First-principles data

| Crystal | Symmetry | Method | Result |
|---|---|---|---|
| Mn2V3AlS8 | R-3m | DFT-HSE06 | volume of the unit cell (hexagonal axes, 42 atoms) 797.2 Å³ |
| ordered Rb0.5Na0.5O | Pmmn | DFT-r2SCAN | unit cell volume 130.3 Å³; number of atoms in the cell 8 |
| Ca3HfMoO7 | I4mm | DFT-r2SCAN | cell volume V (Z = 2) 317.4 Å³ |
| As3In4P | P-43m | PET-OMAD-S (machine-learned potential) | unit cell volume 220.1 Å³; number of formula units Z 1 |
| AgAl3Hg4 | P4/mmm | PET-MAD-S 1.6 (machine-learned potential) | cell volume V 157.1 Å³; number of atoms in the cell 8 |
| GeSbBr8 | P-1 | r2SCAN+rVV10 | volume of the unit cell 685.2 Å³; number of formula units Z 2 |
| Lu3Pt4Si4 | Immm | DFT-r2SCAN | unit cell volume 390.5 Å³; number of atoms in the cell 22; volume per atom 17.75 Å³ |
| ordered Cs0.75Li0.25Pb | Cmcm | DFT-r2SCAN | conventional cell volume (32 atoms) 1380 Å³ |
| AlSr3Zn3 | C2/m | DFT-r2SCAN | unit cell volume 791.3 Å³; number of atoms in the cell 28 |
| calcium ferrite-type CaAl2O4 | Pnma | DFT-r2SCAN | unit cell volume (Z = 4) 263.5 Å³ |
| Ni2PtAl3 | Cmmm | DFT-PBEsol | unit cell volume 151.9 Å³; number of formula units Z 2 |
| rhombohedral S | - | revPBE+D3 | conventional cell volume (hexagonal axes) 376.9 Å³; number of atoms in the cell 18; volume per atom 20.94 Å³ |
| B2NP | I-42d | r2SCAN-L | unit cell volume 137.9 Å³; number of atoms in the cell 16 |
| ZrNiGa | P-62m | DFT-r2SCAN | unit cell volume 139.9 Å³; number of atoms in the cell 9 |
| LaSrMgIn | F-43m | PET-OMat-S (machine-learned potential) | cell volume (16 atoms) 521.9 Å³ |
| Li2CaOSe | P4/mmm | HSE12s | unit-cell volume (Z = 1) 76.47 Å³ |
| CsF3Tl | Fm-3m | r2SCAN+rVV10 | conventional cell volume 855.6 Å³; number of atoms in the cell 40 |
| Ru7Co | Fm-3m | PET-OMat-S (machine-learned potential) | unit cell volume 429.9 Å³; number of formula units Z 4 |
| CLaSi2W2 | P4/mmm | DFT-r2SCAN | unit cell volume 98.28 Å³; number of atoms in the cell 6 |
| B4CrV | P6/mmm | DFT-r2SCAN | unit cell volume 47.16 Å³; number of atoms in the cell 6 |
| CuLa2Ni4Si3 | P-4m2 | MS1 | unit cell volume (10 atoms) 158.8 Å³ |
| LaNaO2 | R-3m | PET-OMat-S (machine-learned potential) | volume of the unit cell (hexagonal axes, 12 atoms) 197.9 Å³ |
| monoclinic BiO3Sc | - | DFT-HSE06 | unit cell volume 552.4 Å³; number of atoms in the cell 40; volume per atom 13.81 Å³ |
| PSnSr | P4/nmm | DFT-r2SCAN | unit cell volume (6 atoms) 172.3 Å³; volume per atom 28.71 Å³ |
| HfAgF6 | Fm-3m | PET-MAD-S 1.6 (machine-learned potential) | unit cell volume 592.0 Å³; number of atoms in the cell 32 |
| FeNbS4 | P-6m2 | DFT (LDA) | cell volume V (6 atoms) 99.00 Å³ |
| TaReTe4 | Pmmn | r2SCAN+rVV10 | unit cell volume 312.8 Å³; number of formula units Z 2 |
| B12Ca | Fm-3m | DFT-r2SCAN | volume of the conventional unit cell 423.3 Å³; number of formula units Z 4; volume per atom 8.140 Å³ |
| UO3 | Pm-3m | DFT-r2SCAN | unit cell volume 70.96 Å³; number of formula units Z 1 |
| Mg2STe | Cm | SevenNet-l3i5 (machine-learned potential) | volume of the unit cell 227.3 Å³; number of formula units Z 2 |
| C2GeRe4SiY2 | Amm2 | PET-OMat-S (machine-learned potential) | unit cell volume (20 atoms) 320.2 Å³ |
| Al | Fm-3m | DFT-PBE | unit cell volume 65.91 Å³; number of atoms in the cell 4 |